[GFN1-xTB (tight binding)] Si2C3 in Imm2, no. 44, at 1 GPa: calculated bandgap energy = 0.0 eV
[HSE06] Ca2YNpN4 in P2/m: calculated bandgap energy = 1.7 eV